{"compound": "La2GeSiTe", "space_group": "R3m", "method": "r²SCAN+rVV10", "total magnetic moment [μB/formula unit]": 0.00}
{"compound": "full-Heusler VMn2Ge", "method": "PBEsol", "total magnetic moment [μB/formula unit]": 0.91}
{"compound": "NbVO4", "space_group": "I-4m2", "method": "PBEsol", "remark": "another spin order may be lower", "total magnetic moment [μB/formula unit]": 1.83}
{"compound": "Li2SiTeO6", "space_group": "Pnn2", "method": "r²SCAN+rVV10", "total magnetic moment [μB/formula unit]": 0.00}
{"compound": "SnSe3", "space_group": "C2", "method": "r²SCAN+rVV10", "total magnetic moment [μB/formula unit]": 0.00}
{"compound": "Li5Ni8Al5O18", "space_group": "C2/m", "method": "r²SCAN+U", "total magnetic moment [μB/formula unit]": 0.00}
{"compound": "Na2NpF8", "space_group": "I4/mmm", "method": "r²SCAN+U", "total magnetic moment [μB/formula unit]": 1.00}
{"compound": "FeGeO2", "space_group": "P4/nmm", "method": "r²SCAN+rVV10", "remark": "not the ground state", "total magnetic moment [μB/formula unit]": 4.00}
{"compound": "L12 Ni3Mn", "space_group": "Pm-3m", "method": "LDA", "total magnetic moment [μB/formula unit]": 4.02}
{"compound": "Co2PdB", "space_group": "Pnma", "method": "PBEsol", "remark": "doubtful; another spin order may be lower", "total magnetic moment [μB/formula unit]": 2.42}
{"compound": "Cs2BaGeCl6", "space_group": "Cm", "method": "r2SCAN", "total magnetic moment [μB/formula unit]": 0.00}
{"compound": "FePt2", "space_group": "C2/m", "method": "AM05", "total magnetic moment [μB/formula unit]": 3.54}
{"compound": "Co2Ra2CsF9", "space_group": "R3m", "method": "r²SCAN+U", "total magnetic moment [μB/formula unit]": 0.00}
{"compound": "PtHf2ScGeSi", "space_group": "Cmcm", "method": "r2SCAN", "total magnetic moment [μB/formula unit]": 0.00}
{"compound": "FeAu4", "space_group": "I4/mmm", "method": "r2SCAN", "total magnetic moment [μB/formula unit]": 3.22}
{"compound": "Rh2MgY2", "space_group": "Immm", "method": "r2SCAN", "total magnetic moment [μB/formula unit]": 0.00}
{"compound": "NdTeCl", "space_group": "P4/nmm", "method": "HSE06", "remark": "4f moments left out", "total magnetic moment [μB/formula unit]": 0.00}
{"compound": "Mn2Fe2Rh4B", "space_group": "P4/mmm", "method": "r2SCAN", "total magnetic moment [μB/formula unit]": 16.15}
{"compound": "SrPo4Te3", "space_group": "P3_121", "method": "r²SCAN+rVV10", "total magnetic moment [μB/formula unit]": 0.00}
{"compound": "SnMg2N", "space_group": "P6_3/mmc", "method": "r2SCAN", "total magnetic moment [μB/formula unit]": 0.00}
{"compound": "Ga4BeLiAs5", "space_group": "I-4", "method": "r2SCAN", "total magnetic moment [μB/formula unit]": 0.00}
{"compound": "Rb4Au6Se3S2", "space_group": "P31m", "method": "r²SCAN+rVV10", "total magnetic moment [μB/formula unit]": 0.00}
{"compound": "alpha-Ca3N2", "method": "r2SCAN", "total magnetic moment [μB/formula unit]": 0.00}
{"compound": "Fe3Zn3O8", "space_group": "C2/m", "method": "r²SCAN+U", "remark": "the magnetic order is undecided", "total magnetic moment [μB/formula unit]": 0.00}
{"compound": "La6Mg5Ti5O24", "space_group": "P-1", "method": "r2SCAN", "total magnetic moment [μB/formula unit]": 0.00}
{"compound": "PdRuF6", "space_group": "P-31c", "method": "r2SCAN", "total magnetic moment [μB/formula unit]": 0.00}
{"compound": "Bi3O2S2I", "space_group": "P4mm", "method": "r²SCAN+D4", "total magnetic moment [μB/formula unit]": 0.00}
{"compound": "Re2Eu5O12", "space_group": "C2/m", "method": "r2SCAN", "total magnetic moment [μB/formula unit]": 33.00}
{"compound": "Ga2Fe4Lu", "space_group": "P4_2/mnm", "method": "PBE", "remark": "another spin order may be lower", "total magnetic moment [μB/formula unit]": 7.1}
{"compound": "Ag2Tl3Te6", "space_group": "I4/mmm", "method": "PBEsol", "total magnetic moment [μB/formula unit]": 0.00}
{"compound": "TaSc2C2Br", "space_group": "P6_3/mmc", "method": "r2SCAN", "total magnetic moment [μB/formula unit]": 0.00}
{"compound": "Co2Y2LaB2C3", "space_group": "I4/mmm", "method": "r2SCAN", "remark": "another spin order may be lower", "total magnetic moment [μB/formula unit]": 1.09}